Calculated properties

K1 Si1 Sr1 Te3 in Cmce by r2SCAN => unit-cell volume 1824 Å³, number of formula units Z 8, volume per atom 38.01 Å³
Al2 Hf1 O6 Pb1 in I-42m by MACE-MPA-0 (machine-learned potential) => unit-cell volume (20 atoms) 214.1 Å³